First-principles data

| Compound | Space group | Functional | Calculated onset above band gap [eV] | Onset of direct absorption at 10 per μm [eV] | Direct absorption at 589 nm [per μm] | Efficiency of an ideal solar cell 0.5 μm thick by direct absorption [%] |
|---|---|---|---|---|---|---|
| Ca3CoIrO6 | C2/c, #15 | r2SCAN+U shifted to the HSE06 gap | 0.03 | 1.82 | 7.3 | 23.8 |